Simulation summary

r²SCAN+rVV10 gives SbSe (P-3m1, #164) an absorption cross section per particle volume (C_abs/V) for a small sphere immersed in water, 400 to 700 nm of 7.4 μm²/μm³ and an absorption cross section per particle volume (C_abs/V) for a small sphere immersed in water, 700 to 1350 nm of 2.0 μm²/μm³.
DFT (r2SCAN) predicts that ZrGeAs (P4/nmm, #129) has an absorption cross section per particle volume (C_abs/V) for a small sphere immersed in water, 400 to 700 nm of 10 μm²/μm³ and an absorption cross section per particle volume (C_abs/V) for a small sphere immersed in water, 700 to 1350 nm of 6.6 μm²/μm³.
DFT (r2SCAN) gives Pd8Sb (I4/mmm, #139) an absorption cross section per particle volume (C_abs/V) for a small sphere immersed in water, 400 to 700 nm of 18 μm²/μm³ and an absorption cross section per particle volume (C_abs/V) for a small sphere immersed in water, 700 to 1350 nm of 3.8 μm²/μm³.
DFT (r2SCAN) gives HfRh6As4 (P-6m2, #187) an absorption cross section per particle volume (C_abs/V) for a small sphere immersed in water, 400 to 700 nm of 11 μm²/μm³ and an absorption cross section per particle volume (C_abs/V) for a small sphere immersed in water, 700 to 1350 nm of 4.7 μm²/μm³.
DFT (r2SCAN) predicts that Co5Ir (Cmmm, #65) has an absorption cross section per particle volume (C_abs/V) for a small sphere immersed in water, 400 to 700 nm of 12 μm²/μm³ and an absorption cross section per particle volume (C_abs/V) for a small sphere immersed in water, 700 to 1350 nm of 3.8 μm²/μm³.
DFT (r2SCAN) predicts that ScNi3 (P6_3/mmc, #194) has an absorption cross section per particle volume (C_abs/V) for a small sphere immersed in water, 400 to 700 nm of 14 μm²/μm³ and an absorption cross section per particle volume (C_abs/V) for a small sphere immersed in water, 700 to 1350 nm of 3.1 μm²/μm³.
DFT (r2SCAN) predicts that TbNiSn (Pnma) has an absorption cross section per particle volume (C_abs/V) for a small sphere immersed in water, 400 to 700 nm of 16 μm²/μm³ and an absorption cross section per particle volume (C_abs/V) for a small sphere immersed in water, 700 to 1350 nm of 6.9 μm²/μm³.
DFT (r2SCAN) gives ZrCuAuAl (P6_3mc, #186) an absorption cross section per particle volume (C_abs/V) for a small sphere immersed in water, 400 to 700 nm of 12 μm²/μm³ and an absorption cross section per particle volume (C_abs/V) for a small sphere immersed in water, 700 to 1350 nm of 4.6 μm²/μm³.